DFT results

A (001)-oriented surface of tetragonal ErFS (P4/nmm) (S-terminated, with Er beneath) was studied in r2SCAN, where its outward shift δz of outer S atoms with respect to mid-slab equals 0.09 Å. A (100)-oriented surface of orthorhombic CuKS4Y2 (Cmcm) (CuKS4Y2-terminated, with CuKS4Y2 beneath) was studied in r2SCAN, where its outward shift δz of outer K atoms with respect to mid-slab equals 0.13 Å, its outward shift δz of outer Cu atoms with respect to mid-slab equals -0.35 Å and its outward shift δz of outer Y atoms with respect to mid-slab equals -0.28 Å. Within r2SCAN, the (001) surface of Rh3Ga5 (P-1) (ending in Ga over Rh) is found to have an outward shift δz of outer Ga atoms with respect to mid-slab of -0.03 Å. A (001)-oriented surface of monoclinic Ba5Nb2O11 (C2/c) (terminated by half a layer of O, with Ba beneath) was studied in r2SCAN, where its outward shift δz of outer O atoms with respect to mid-slab equals -0.14 Å.